Q: What does DFT-r2SCAN give for sodium bismuth indium sulfide (Na4BiIn3S8) in R-3m?
A: The phonon free energy Fph(50 K) is 31 meV per atom, the phonon free energy Fph(100 K) is 27 meV per atom, the phonon free energy Fph(200 K) is 9 meV per atom, the phonon free energy Fph(298 K) is -21 meV per atom, the phonon free energy Fph(600 K) is -154 meV per atom and the phonon free energy Fph(1000 K) is -391 meV per atom.

Q: What does MACE-MPA-0 (machine-learned potential) give for lanthanum copper oxide (La4CuO7) in C2/m (remark: without LO-TO splitting)?
A: The highest Γ-point phonon frequency is 499 cm^-1.

Task: estimate the DFT-r2SCAN result for yttrium iron cobalt phosphide (YFeCoP2) in I-4m2.
Answer: N_4d(EF) of Y in states/(eV·Y atom) 0.39, N_3d(EF) of Fe in states/(eV·Fe atom) 0.69, N_3d(EF) of Co in states/(eV·Co atom) 0.66 and N_3p(EF) of P in states/(eV·P atom) 0.13

Task: estimate the rSCAN result for tin cadmium mercury sulfide (SnCdHg3S5) in R3m (remark: doubtful: it includes the strain energy of another functional's geometry).
Answer: ΔHf -0.30 eV atom⁻¹

Task: estimate the r2SCAN+rVV10 result for AcCs3Sb2Te6 in C2/m.
Answer: 5p-projected electron count per Cs site in the occupied bands 6.0, mean energy of the filled cesium 5p states measured from the valence band edge -8.65 eV, 6d-projected electron count per Ac site in the occupied bands 1.9, 5f-projected electron count per Ac site in the occupied bands 0.4, mean energy of the filled actinium 5f states measured from the valence band edge -2.76 eV and 5s-projected electron count per Sb site in the occupied bands 2.0

Q: What does DFT-r2SCAN give for intermetallic Ti3Cu4In in P4/mmm?
A: The CIELAB lightness L* is 74, the a* is 2, the b* is 7 and the CIELAB chroma is 8.

Task: estimate the DFT-r2SCAN result for CaMg(AsO4)F in C2/c.
Answer: band center of the strongest IR absorption 799 cm^-1, integrated molar absorption coefficient of the strongest IR band 538 km/mol, combined IR intensity of all vibrational modes 3806 km/mol and highest polar longitudinal optical phonon frequency 893 cm^-1

Task: estimate the HSEsol result for TiCu5Ag3 in Imm2 (remark: doubtful: it includes the strain energy of another functional's geometry).
Answer: ΔE_mix vs. I4/mmm TiCu8 and I4/mmm TiAg8 73.25 meV per atom

Q: What does DFT-r2SCAN give for SrMg2Zn2 in I4/mmm?
A: The mean atomic volume is 24.0 Å³/atom.

Q: What does PET-OMat-S (machine-learned potential) give for intermetallic Zr2RuZn2 in I4/mmm?
A: The frequency of the lowest Γ-point optical mode (negative values denote imaginary frequencies) is 72.35 cm^-1.

Q: What does DFT-HSE06 give for TlAsSe2 in R3m?
A: The crystal density is 6.979 g/cm^3, the mean nearest-neighbour distance is 2.799 Å, the lattice parameter a is 3.914 Å, the c-axis lattice parameter is 23.53 Å and the average of the 3 shortest interatomic distances from the Se site is 2.709 Å.

Q: What does DFT-r2SCAN give for intermetallic MnNiRhIn in F-43m?
A: The mean atomic volume is 14.6 Å³/atom.

Q: What does DFT-r2SCAN give for Sc3Pt2In3 in P-62m?
A: The mean atoms-in-molecules (AIM) basin volume for Sc is 11.2 Å3, the mean atoms-in-molecules (AIM) basin volume for Pt is 26.5 Å3 and the mean atoms-in-molecules (AIM) basin volume for In is 25.2 Å3.

Task: estimate the DFT-HSE06 result for lanthanum nickel antimonide (LaNi4Sb2) in R-3m.
Answer: electronic density of states near the Fermi level (within about 0.2 eV) 0.454 states/eV per atom

Task: estimate the DFT-r2SCAN result for filled skutterudite Fe4BaAs12.
Answer: magnetic moment per atom 0.00 μ_B/atom

Task: estimate the DFT-PBEsol result for an iron-on-copper substitution in Cu3AsS4 in P-43m (1/12 substitution).
Answer: substitution energy E_sub -0.10 eV

Q: What does r2SCAN+rVV10 give for ScAlTiO5 in Cmc21?
A: The calculated largest energy gap near the Fermi level is 3.655 eV and the calculated highest occupied to lowest unoccupied eigenvalue gap is 3.655 eV.

Q: What does DFT-HSE06 give for CsLiCdO2 in C2/m?
A: The average distance between Cs and its 15 nearest neighbours is 3.381 Å.

Q: What does DFT-r2SCAN give for PtY4PSe2 in P2/m?
A: The reflectance at 450 nm is 32 %, the reflectance at 550 nm is 23 %, the reflectance at 633 nm is 18 % and the reflectance at 650 nm is 18 %.

Task: estimate the DFT-PBEsol result for intermetallic SrPd2In in P63/mmc.
Answer: ΔHf -0.62 eV atom⁻¹

Task: estimate the DFT-r2SCAN result for rubidium potassium bismuth oxide (Rb2KBi3O9) in P4/mmm.
Answer: bulk modulus 106 GPa

Q: What does DFT-r2SCAN give for intermetallic Ti3Ni4 in R-3?
A: The ΔHf is -0.40 eV atom⁻¹.

Task: estimate the r2SCAN+U result for cesium cerium manganese oxide (CsCeMnO3) in Cmcm.
Answer: E_hull 66 meV per atom and crystal density 5.11 g/cm^3

Task: estimate the r2SCAN with HSE06 band edges result for an oxygen-on-nitrogen substitution in Al2C3N6 in R-3c (remark: further charges may be stable).
Answer: unpaired electron count at charge +1 0.00, unpaired electron count at charge 0 1 and unpaired electron count at charge -1 0.00

Task: estimate the DFT-r2SCAN result for intermetallic Ba3Ag in Immm.
Answer: unscreened Drude plasma energy 2.32 eV, minimum unscreened ħω_p over polarizations 1.66 eV, ħω of the lowest plasmon 4.44 eV, transparency window width above the plasmon energy 0.00 eV, −Re(ε)/Im(ε) at a wavelength of 633 nm 0.30 and solar absorptivity of the opaque material 48 %

Task: estimate the DFT-r2SCAN result for tantalum iron germanide (TaFeGe) in Pnma.
Answer: maximum magnetic moment on an individual atom 2.51 μ_B, Js 0.00 T, absolute DOS spin polarization at EF 0.00 % and FM stabilisation energy against the most favourable competing order -43 meV per magnetic atom

Q: What does optB86b-vdW give for tantalum telluride (TaTe5) in Cmcm?
A: The ΔHf is -0.14 eV atom⁻¹.

Q: What does DFT-r2SCAN give for Sc2MgAu2 in P4/mbm?
A: The ωp is 3.91 eV, the root-mean-square Fermi velocity is 3.82 ×10⁵ m/s, the ρλ is 13.6 ×10⁻¹⁶ Ω m², the ħω_p,min is 3.50 eV, the ωp,max is 4.62 eV and the best-axis ρλ is 10.6 ×10⁻¹⁶ Ω m².

Task: estimate the DFT-r2SCAN result for AgLaAsO in P4/nmm.
Answer: D(EF) 0.55 per eV per atom

Q: What does r2SCAN+rVV10 give for the lead iodide/gallium selenide vdW heterojunction?
A: The interfacial binding energy (Eb) is 9.81 meV/Å^2, the interface spacing is 3.67 Å and the interfacial dipole is -0.024 eV.

Task: estimate the r2SCAN+U result for CrGeVO6 in P42nm.
Answer: root mean square atomic displacement (Cr, ∥ c, 298 K) 0.049 Å, √⟨u_⊥c²⟩ of Cr at 298 K 0.056 Å, root mean square atomic displacement (Ge, ∥ c, 298 K) 0.050 Å, √⟨u_⊥c²⟩ of Ge at 298 K 0.063 Å, root mean square atomic displacement (V, ∥ c, 298 K) 0.052 Å and √⟨u_⊥c²⟩ of V at 298 K 0.066 Å

Task: estimate the DFT-r2SCAN result for ordered Cu3Ta0.5Nb0.5S4 in P-4m2.
Answer: one-dimensional r.m.s. amplitude of vibration of copper atoms at 0 K 0.052 Å, one-dimensional r.m.s. amplitude of vibration of tantalum atoms at 0 K 0.030 Å, one-dimensional r.m.s. amplitude of vibration of niobium atoms at 0 K 0.034 Å and one-dimensional r.m.s. amplitude of vibration of sulfur atoms at 0 K 0.051 Å